Calculations on rhombohedral Cs3Rb2CuSbP (R3m) with PET-OMat-S (machine-learned potential) yield a lowest optical phonon at the zone centre (negative if imaginary) of 38.09 cm⁻¹.
With r²SCAN, we obtain for CsPb2PuO6 (R3) a distance to the next valence band of its spin of 0.01 eV.
Calculations on rhombohedral Mg2TaVO6 (R3) (T = 300 K) with r2SCAN+U yield a lattice thermal conductivity within one 100 nm grain (a) of 4.2 W/(m K), a lattice thermal conductivity within one 100 nm grain (b) of 4.2 W/(m K) and a lattice thermal conductivity within one 100 nm grain (c) of 3.8 W/(m K).
With r2SCAN with HSE06 band edges, we obtain for the point defect Li_{Ca} in triclinic CaMgP2O7 (P-1) (remark: further charges may be stable) a zero phonon line (electron capture at charge 0) of 5.39 eV, a relaxation energy (electron capture at charge 0) of 1.59 eV, a mean phonon energy (electron capture at charge 0) of 76 meV, a lower bound on the Huang Rhys factor (electron capture at charge 0) of 20.8, a classical barrier to nonradiative capture (electron capture at charge 0) of 2.28 eV and an emission peak if radiative (electron capture at charge 0) of 3.80 eV.